Simulation summary

| Compound | Symmetry | Functional | Result |
|---|---|---|---|
| ScSe₂Y | R3m | r²SCAN | energy above the convex hull 59 meV/atom; cohesive energy of the solid 5.17 eV atom⁻¹; total DOS at the Fermi energy 0.24 per eV per atom; Sommerfeld constant without mass enhancement 2.24 mJ/(mol K²); density 5.41 g/cm^3 |
| Y5ScIn4 | P4/mmm | r²SCAN | energy above the convex hull 92 meV/atom; cohesive energy of the solid 3.91 eV atom⁻¹; total DOS at the Fermi energy 0.50 per eV per atom; Sommerfeld constant without mass enhancement 11.8 mJ/(mol K²); density 5.82 g/cm^3 |
| Ba₃Pd₈Sr | R3m | r²SCAN | energy above the convex hull 7 meV/atom; cohesive energy of the solid 4.04 eV atom⁻¹; total DOS at the Fermi energy 0.28 per eV per atom; Sommerfeld constant without mass enhancement 7.9 mJ/(mol K²); density 8.84 g/cm^3 |
| AuPdSc₂ | P4/mmm | r²SCAN | energy above the convex hull 8 meV/atom; cohesive energy of the solid 4.77 eV atom⁻¹; total DOS at the Fermi energy 0.65 per eV per atom; Sommerfeld constant without mass enhancement 6.16 mJ/(mol K²); density 8.76 g/cm^3; heat of formation with spin-orbit effects included -0.894 eV atom⁻¹ |
| F₁₂K₃Mn₄ | Im3̄m | r²SCAN+U | energy above the convex hull 0.0 meV/atom; total DOS at the Fermi energy 0.15 per eV per atom; Sommerfeld constant without mass enhancement 6.8 mJ/(mol K²); density 3.38 g/cm^3 |
| GaNdPd | Pnma | r²SCAN | energy above the convex hull 0.0 meV/atom; total DOS at the Fermi energy 0.57 per eV per atom; Sommerfeld constant without mass enhancement 4.02 mJ/(mol K²); density 8.50 g/cm^3 |
| MoNiPt₂ | Pmmm | r²SCAN | energy above the convex hull 47 meV/atom; cohesive energy of the solid 5.65 eV atom⁻¹; total DOS at the Fermi energy 0.73 per eV per atom; Sommerfeld constant without mass enhancement 6.84 mJ/(mol K²); density 16.07 g/cm^3; heat of formation with spin-orbit effects included -0.238 eV atom⁻¹ |
| HfIr₂Zn | P4/mmm | r²SCAN | energy above the convex hull 28 meV/atom; cohesive energy of the solid 6.29 eV atom⁻¹; total DOS at the Fermi energy 0.34 per eV per atom; Sommerfeld constant without mass enhancement 3.20 mJ/(mol K²); density 16.89 g/cm^3; heat of formation with spin-orbit effects included -0.766 eV atom⁻¹ |
| Ag3Ga2Al2 | C2/m | r²SCAN | energy above the convex hull 75 meV/atom; cohesive energy of the solid 3.03 eV atom⁻¹; total DOS at the Fermi energy 0.21 per eV per atom; Sommerfeld constant without mass enhancement 3.50 mJ/(mol K²); density 6.87 g/cm^3 |
| HfRb₃Sc₂Te₆ | C2/m | r²SCAN+rVV10 | energy above the convex hull 21 meV/atom; cohesive energy of the solid 4.05 eV atom⁻¹; total DOS at the Fermi energy 0.45 per eV per atom; Sommerfeld constant without mass enhancement 12.7 mJ/(mol K²); density 5.41 g/cm^3; heat of formation with spin-orbit effects included -1.319 eV atom⁻¹ |
| Au₄Cu₃Zn | I4/mmm | r²SCAN | energy above the convex hull 1 meV/atom; cohesive energy of the solid 3.46 eV atom⁻¹; total DOS at the Fermi energy 0.28 per eV per atom; Sommerfeld constant without mass enhancement 5.36 mJ/(mol K²); density 14.66 g/cm^3; heat of formation with spin-orbit effects included -0.115 eV atom⁻¹ |
| In₂LaY | P4/mmm | r²SCAN | energy above the convex hull 62 meV/atom; cohesive energy of the solid 3.80 eV atom⁻¹; total DOS at the Fermi energy 0.51 per eV per atom; Sommerfeld constant without mass enhancement 4.84 mJ/(mol K²); density 6.57 g/cm^3 |
| tetragonal As₂BaNi₂ | - | r²SCAN | energy above the convex hull 0.0 meV/atom; cohesive energy of the solid 4.16 eV atom⁻¹; total DOS at the Fermi energy 0.70 per eV per atom; Sommerfeld constant without mass enhancement 8.20 mJ/(mol K²); density 6.68 g/cm^3 |
| TiMoZn6 | P4/mmm | r²SCAN | energy above the convex hull 0.0 meV/atom; cohesive energy of the solid 2.56 eV atom⁻¹; total DOS at the Fermi energy 0.36 per eV per atom; Sommerfeld constant without mass enhancement 6.80 mJ/(mol K²); density 7.82 g/cm^3 |
| Sc3AuSi3 | Pnma | r²SCAN | energy above the convex hull 5 meV/atom; cohesive energy of the solid 5.05 eV atom⁻¹; total DOS at the Fermi energy 0.29 per eV per atom; Sommerfeld constant without mass enhancement 4.76 mJ/(mol K²); density 5.58 g/cm^3; heat of formation with spin-orbit effects included -0.850 eV atom⁻¹ |
| Zr4FeNiAs2 | Pm | r²SCAN | energy above the convex hull 67 meV/atom; cohesive energy of the solid 5.54 eV atom⁻¹; total DOS at the Fermi energy 0.56 per eV per atom; Sommerfeld constant without mass enhancement 10.56 mJ/(mol K²); density 7.31 g/cm^3 |